Computed values

- HfTa2Fe9 in #166: r2SCAN single-crystal elastic constant C11 337 GPa, single-crystal elastic constant C12 117 GPa, single-crystal elastic constant C13 101 GPa, single-crystal elastic constant C33 331 GPa, single-crystal elastic constant C44 89.6 GPa, single-crystal elastic constant C14 10.8 GPa
- K3VS4 in Pnma, at 300 K: r2SCAN+rVV10 κ_lat 0.47 W m-1 K-1, lattice thermal conductivity without isotope scattering 0.48 W m-1 K-1, lattice thermal conductivity including grain-boundary scattering (100 nm grains) 0.45 W m-1 K-1, phonon thermal diffusivity 0.34 mm²/s, constant-volume volumetric heat capacity ρc_v 1.40 MJ/(m³ K), heat-capacity-weighted anharmonic linewidth-to-frequency ratio in percent 6.1